When titanium diphosphide (TiP$_2$) [Pnma] is calculated with the RPA on formation and cohesion (on r2SCAN's orbitals), the cohesive energy by the RPA is 4.59 eV per atom.